Simulation summary

Within PBEsol, Cu₂S₂Se₂TiZn in Fmm2 is found to have a lowest zone-center optical phonon frequency (negative if imaginary) of 56.23 cm⁻¹.
Cl₂HK₃ in P-3m1 (-1.5% [11-20] uniaxial strain) was studied in r2SCAN, where its lowest zone-center optical phonon frequency (negative if imaginary) equals 67.90 cm⁻¹, its mean clamped-ion dielectric constant equals 2.347 and its isotropically averaged refractive index n(λ → ∞) equals 1.532.
Within r2SCAN, HfO₇Si₂V in C2 (pressurized to 1.5 GPa) is found to have a lowest zone-center optical phonon frequency (negative if imaginary) of 139.2 cm⁻¹.
NbO₇Sn₂Ta in Cm (+1% [001] uniaxial strain) was studied in r2SCAN, where its lowest zone-center optical phonon frequency (negative if imaginary) equals 58.04 cm⁻¹, its mean clamped-ion dielectric constant equals 5.644 and its isotropically averaged refractive index n(λ → ∞) equals 2.376.
AlGaHgS₃Se in P1 (-3% equibiaxial strain in (010)) was studied in r2SCAN, where its lowest zone-center optical phonon frequency (negative if imaginary) equals 49.93 cm⁻¹, its mean clamped-ion dielectric constant equals 6.157 and its isotropically averaged refractive index n(λ → ∞) equals 2.481.
ordered CaZn₁.₅Cd₀.₅SeTe₂ in C2 was studied in PET-OMat-S (machine-learned potential), where its lowest zone-center optical phonon frequency (negative if imaginary) equals 24.05 cm⁻¹.
Within PBEsol, InO₃Sb in R3c is found to have a lowest zone-center optical phonon frequency (negative if imaginary) of 71.53 cm⁻¹, a mean clamped-ion dielectric constant of 5.013, an isotropically averaged refractive index n(λ → ∞) of 2.239 and a Δn (ne − no) of -0.101.
Within PET-OMat-S (machine-learned potential), Al₅Co₄Fe in P4/mmm is found to have a lowest zone-center optical phonon frequency (negative if imaginary) of 108.1 cm⁻¹.
Ag₃Cd in Pm-3m was studied in WC, where its lowest zone-center optical phonon frequency (negative if imaginary) equals 108.4 cm⁻¹.
TlSe-type In₀.₅Ga₀.₅Te (pressurized to 4 GPa) was studied in LDA, where its lowest zone-center optical phonon frequency (negative if imaginary) equals 35.01 cm⁻¹.
Within MACE-MPA-0 (machine-learned potential), F₆VZn in P312 is found to have a lowest zone-center optical phonon frequency (negative if imaginary) of 115.5 cm⁻¹.
Mn₂As (dimanganese arsenide) in P4/nmm was studied in PET-OMat-S (machine-learned potential), where its lowest zone-center optical phonon frequency (negative if imaginary) equals 64.85 cm⁻¹.
AlCo₂La in R-3m was studied in r2SCAN, where its lowest zone-center optical phonon frequency (negative if imaginary) equals 62.66 cm⁻¹.
zinc-blende beryllium selenide (under +3% shear between [001] and [110]) was studied in PBEsol, where its lowest zone-center optical phonon frequency (negative if imaginary) equals 500.4 cm⁻¹, its directionally averaged lattice thermal conductivity κL at 300 K equals 106.3 W/m·K and its lattice thermal conductivity (κxx + κyy + κzz)/3 at 300 K with one isotope per element equals 253.4 W/m·K.
CdAs₂ (cadmium diarsenide) in I4₁22 (-4.5% equibiaxial strain in (110)) was studied in optPBE-vdW, where its lowest zone-center optical phonon frequency (negative if imaginary) equals 33.75 cm⁻¹.
Within PBEsol, OS₇Si₄ in P1 is found to have a lowest zone-center optical phonon frequency (negative if imaginary) of 58.08 cm⁻¹.
Within EAM (force field), Al₃Pt₂ in P-3m1 is found to have a lowest zone-center optical phonon frequency (negative if imaginary) of 75.05 cm⁻¹.
Within PET-OMat-S (machine-learned potential), Mo₂PSi in P4mm is found to have a lowest zone-center optical phonon frequency (negative if imaginary) of 189.3 cm⁻¹.
Within MACE-MPA-0 (machine-learned potential), BaGa₂GeMn in P4/mmm (+2.4% equibiaxial strain in (100)) is found to have a lowest zone-center optical phonon frequency (negative if imaginary) of 45.40 cm⁻¹.
Within PET-OMat-S (machine-learned potential), SnCu2SeS2 in C2/m (remark: doubtful: it relaxed to a cell whose proportions differ from the given one's by over 8%) is found to have a lowest zone-center optical phonon frequency (negative if imaginary) of 32.61 cm⁻¹.
Be2ZnCdS4 in Pm (on the lattice of Be2ZnCdSe4) was studied in r2SCAN, where its lowest zone-center optical phonon frequency (negative if imaginary) equals 71.95 cm⁻¹, its mean clamped-ion dielectric constant equals 5.199 and its isotropically averaged refractive index n(λ → ∞) equals 2.280.
SiTeH2 in Cm was studied in r2SCAN+rVV10 (remark: doubtful: it relaxed to a cell whose proportions differ from the given one's by over 8%), where its lowest zone-center optical phonon frequency (negative if imaginary) equals 92.73 cm⁻¹.
Within PET-OMat-S (machine-learned potential), TlCu3S2 in C2/m is found to have a lowest zone-center optical phonon frequency (negative if imaginary) of 27.42 cm⁻¹.
Within r2SCAN, ordered Sc₀.₅In₀.₅N in Pmmn (-1% [001] uniaxial strain) is found to have a lowest zone-center optical phonon frequency (negative if imaginary) of 120.6 cm⁻¹, a directionally averaged lattice thermal conductivity κL at 300 K of 13.69 W/m·K and a lattice thermal conductivity (κxx + κyy + κzz)/3 at 300 K with one isotope per element of 13.70 W/m·K.
Within SOGGA, Br₃CdCl₃RbSb in P1 is found to have a lowest zone-center optical phonon frequency (negative if imaginary) of 23.72 cm⁻¹.
Sn2SiGeO8 in I-4m2 was studied in r2SCAN+D3(BJ)-ATM, where its lowest zone-center optical phonon frequency (negative if imaginary) equals 116.1 cm⁻¹, its mean clamped-ion dielectric constant equals 3.806 and its isotropically averaged refractive index n(λ → ∞) equals 1.951.
MgPbSe₂ in R3m was studied in r2SCAN+rVV10, where its lowest zone-center optical phonon frequency (negative if imaginary) equals 36.45 cm⁻¹.
majindeite (Mg₂Mo₃O₈) was studied in PBEsol (remark: doubtful: the cells may differ in a second way, such as a distortion that only some of them made, so their differences needn't come from the stated change), where its lowest zone-center optical phonon frequency (negative if imaginary) equals 62.11 cm⁻¹.
Within r2SCAN, ordered Ge₀.₅Sn₀.₅Se in P4/mmm is found to have a lowest zone-center optical phonon frequency (negative if imaginary) of -127.0 cm⁻¹.
Within HSE03, InNi₄Sc in Cmmm is found to have a lowest zone-center optical phonon frequency (negative if imaginary) of 10.69 cm⁻¹.
Within r2SCAN, GeSi2N4 in Fd-3m is found to have a lowest zone-center optical phonon frequency (negative if imaginary) of 267.0 cm⁻¹, a directionally averaged lattice thermal conductivity κL at 300 K of 88.22 W/m·K and a lattice thermal conductivity (κxx + κyy + κzz)/3 at 300 K with one isotope per element of 97.41 W/m·K.
Zn2SeTe in P3m1 (at 0.5 GPa) was studied in HSE06, where its lowest zone-center optical phonon frequency (negative if imaginary) equals 28.60 cm⁻¹.